Crystal, Space group, Method, Result
Y4Al2O9, P21/c, HSEsol, unit cell volume (60 atoms) 795.0 Å³; volume per atom 13.25 Å³
Zr2S3Te, C2, r²SCAN, volume of the unit cell 407.5 Å³; number of formula units Z 2
cubic Laves phase HfZn₂, -, GGA-PBEsol, unit cell volume 378.2 Å³; number of formula units Z 8
Pt₉Al₂Sn, P-3m1, SCAN+rVV10, unit cell volume (Z = 1) 175.8 Å³; volume per atom 14.65 Å³